Calculated properties

With r²SCAN, we obtain for tetragonal V4MoFe in P4/mmm a max. atomic-sphere spin moment ms of 2.24 μB.

Calculations on β-MnB4O7 with r2SCAN+U yield a max. atomic-sphere spin moment ms of 4.23 μB.